Calculated properties

Co1 F2 O3 W1 (Cmcm) by r²SCAN+U -> upper limit of the phonon spectrum 1040 cm-1, highest LO phonon frequency at Γ 1040 cm-1, mean phonon frequency 346 cm-1, T<sub>D</sub> derived from the average phonon frequency 664 K, largest phonon DOS gap 183 cm-1, phonon zero-point energy E<sub>ZP</sub> 64.3 meV atom⁻¹
Ca2PtO4 (Pbam), at 600 K by r2SCAN -> median phonon group velocity (heat-carrying modes, minimum-κ direction) 2.0 km s⁻¹, median τ<sub>ph</sub> (heat carriers, lowest-κ direction) 3.8 ps
Fe<sub>2</sub>CrAl (P4mm, tetragonal) by r2SCAN -> magnetic moment 0.00 Bohr magnetons per atom; vs expt.: Fe2CrAl (L21, Fm-3m): saturation moment per atom = 0.417 μB (4.2 K)
PdScTe (F-43m), wavelength: 633, thickness: 10 by r2SCAN -> color coordinate b* -8, metric chroma (C*) 9, solar absorptance α<sub>s</sub> (flat surface) 55 %, visible light transmittance of a film 10 nm thick 57 %, width of the spectral range with hyperbolic behavior 0.00 eV, ΔR between polarizations at 633 nm 0 points
Ba<sub>3</sub>SrGe<sub>2</sub>O<sub>8</sub> (P-3m1, trigonal), p-type conduction by HSE06 with spin–orbit coupling (remark: The holes are so heavy that they may hop rather than move in bands, which the calculation assumes) -> (S²σ/τ)_max at T = 300 K 12 ×10¹⁰ W/(m K² s), (S²σ/τ)_max at T = 600 K 19 ×10¹⁰ W/(m K² s), (S²σ/τ)_max at T = 900 K 23 ×10¹⁰ W/(m K² s)
Ni<sub>3</sub>Fe<sub>2</sub>TeO<sub>9</sub> (P3c1, trigonal) by r²SCAN+U -> bulk modulus B<sub>0</sub> 187 GPa
P-4m2 Ga2AsP(112) [zincblende (110)] on I-42d ZnGeAs2(110), fit 2 by r²SCAN+rVV10 with dielectric-dependent hybrid r²SCAN band edges (remark: not checked against measurements) -> hole barrier from the film into the substrate -0.33 eV, electron barrier from the substrate into the film 0.54 eV
rhombohedral graphite (carbon) by r²SCAN+rVV10 -> interband part of Im ε(ω) at a photon energy of 0.5 eV 19, interband part of Im ε(ω) at a photon energy of 0.75 eV 13, interband part of Im ε(ω) at a photon energy of 1 eV 9.7, interband part of Im ε(ω) at a photon energy of 1.25 eV 8.0, interband part of Im ε(ω) at a photon energy of 1.5 eV 6.9, interband part of Im ε(ω) at a photon energy of 2 eV 5.7
Ca<sub>2</sub>ZnSbAs (P2<sub>1</sub>/m, monoclinic), evaluated at temperature T = 300 K by r²SCAN+rVV10 -> lattice thermal conductivity κ<sub>L</sub> of an individual 100 nm crystallite along the a axis 1.2 W/(m K), b-axis lattice thermal conductivity of a single 100 nm grain 2.5 W/(m K), lattice thermal conductivity along the c axis within a single 100 nm grain 0.96 W/(m K)
FePdRhGe (F-43m, cubic) by SevenNet-0 (machine-learned potential) -> volume 14.4 A^3/atom
Ti<sub>3</sub>CoAl<sub>3</sub>Si<sub>2</sub> (P-62m, hexagonal) by r²SCAN with spin–orbit coupling -> magnetization due to electron spin 0.21 T
ScInF6 (R-3) by r2SCAN -> Sc RMS displacement per axis at 298 K 0.088 Å, In RMS displacement per axis at 298 K 0.087 Å, F RMS displacement per axis at 298 K 0.132 Å